Calculated properties

Calculations on CdCl2-type NiI2 [R-3m] with HSE06 hybrid DFT yield a calculated electronic band gap of 2.45 eV. When it is measured, the optical gap is 1.25 eV. Calculations on Zn3Ni2Hf2 [C2/m] with PBEsol+DMFT yield a calculated electronic band gap of 0.00 eV.